Computed values

r2SCAN predicts that Snᵢ migration in zinc-blende AsGa (2+ charge state) has an energy barrier for three-dimensional migration of 1.25 eV. CCSD(T) embedded in RPA+ gives Znᵢ migration in 4H-CSi (2+ charge state) (remark: this method missed its lab check) a hopping barrier within the (0 0 1) plane of 1.52 eV. HSE06 predicts that diffusion of Ti-site Sn via Ti vacancies in anatase O₂Ti (4- charge state) (remark: The r2SCAN search in 96 sites also met a path whose top is at only about 2.1 eV) has an energy barrier for three-dimensional migration of 2.62 eV and an energy of the highest-lying transition state in which the impurity atom moves of 2.77 eV. RPA+ on r²SCAN's orbitals predicts that Br migration by the interstitial mechanism in In2O3 (bixbyite, charge -1) (remark: In r2SCAN a form with the displaced host atom further from the guest, or the host further rearranged, lies up to 0.3 eV below the lowest compact form; this method missed its lab check) has a migration barrier in all three dimensions of 1.79 eV. r2SCAN gives diffusion of N-site O via N vacancies in β-N₄Si₃ (2+ charge state) (remark: At the highest saddle the closed shell isn't the lowest electronic state; this method missed its lab check) a migration energy along the [0 0 1] direction of 5.01 eV.